Computed values

PET-MAD-S 1.6 (machine-learned potential) predicts that PbSnS2 [Cm] has a unit cell volume (24 atoms) of 622.2 Å³ and a volume per atom of 25.93 Å³.

vdW-DF-cx predicts that Na2PdTeSe [Imm2, no. 44] has a unit-cell volume (Z = 2) of 247.1 Å³.